Calculated properties

formula  symmetry  case  theory  remark  result
lithium cadmium borate  P-1, No. 2  -  HSE06  -  calculated minimum direct band gap 4.26 eV; calculated E_g (with SOC) 4.26 eV
Si0.969Ti0.031C  F-43m  random alloy  r2SCAN  -  mean atomic volume 10 Å³ per atom
NpY4S5  I4/mmm, No. 139  -  r2SCAN  -  formation energy -2.2 eV atom⁻¹
In2PbRbBr5  Cmc21, No. 36  -  r²SCAN+rVV10  -  hull distance 97 meV atom⁻¹; cohesive energy 2.89 eV atom⁻¹; ρ 4.39 g cm⁻³; DFT+SOC formation energy -1.009 eV atom⁻¹
Cr3TeBr7  P3m1, No. 156  -  HSE06  -  calculated energy band gap of an isolated layer 2.49 eV
InAu3Pd2  Fddd, No. 70  -  r2SCAN  -  density of states at the Fermi level 0.30 per eV per atom
Pu2Tl2Br7  Cmmm, No. 65  -  r²SCAN+U  -  total magnetic moment per atom 1.0 Bohr magnetons per atom
RbTmS2(10-14)/CsGeI3(11-20) heterointerface  -  -  r²SCAN+rVV10 with HSE06 band edges  4f levels left out  valence band step from CsGeI3 to RbTmS2 0.35 eV; conduction band step from CsGeI3 to RbTmS2 2.46 eV